Ba4Bi3MgO12 [Im-3m, cubic]
functional: r2SCAN
mean Bader charge on barium atoms: 1.60 e
mean Bader charge on bismuth atoms: 2.47 e
mean Bader charge on magnesium atoms: 1.77 e
mean Bader charge on oxygen atoms: -1.30 e